First-principles data

[r2SCAN+rVV10] SnS [Fddd, #70]: Bader volume averaged over Sn sites = 23.0 Å^3, Bader volume averaged over S sites = 26.4 Å^3
[r²SCAN] Sr3Pd2As4 [C2/m]: Bader volume averaged over Sr sites = 19.1 Å^3, Bader volume averaged over Pd sites = 24.9 Å^3, Bader volume averaged over As sites = 27.1 Å^3